DFT-LDA gives TiNbGeC (space group P63mc) a volume of the conventional unit cell (8 atoms) of 106.8 Å³ and a volume per atom of 13.35 Å³.
HSE06 hybrid DFT predicts that Cu2SiO3 (space group Cmc21) has a cell volume of 303.8 Å³ and a number of atoms in the cell of 24.
HSEsol gives SrSb2Te8Se2 (space group C2221) a conventional cell volume of 1748 Å³ and a number of formula units Z of 4.
DFT (PBEsol) predicts that Ca2Ti2S3O3 (space group Fmm2) has a unit cell volume of 623.0 Å³ and a number of formula units Z of 4.
r2SCAN meta-GGA gives SbScO3 (space group R3m) a conventional cell volume (hexagonal axes) of 222.9 Å³ and a number of formula units Z of 3.
DFT (PBE) predicts that LaCo4B4 (space group P42/n) has a volume of the conventional unit cell of 192.2 Å³, a number of atoms in the cell of 18 and a volume per atom of 10.68 Å³.
SCAN gives Pb4HgSeTe4 (space group I4/mmm) a conventional cell volume of 655.6 Å³, a number of formula units Z of 2 and a volume per atom of 32.78 Å³.
r2SCAN meta-GGA predicts that Mg2Sc2Cu3Zn (space group P-4m2) has a volume of the conventional unit cell (Z = 1) of 130.7 Å³ and a volume per atom of 16.33 Å³.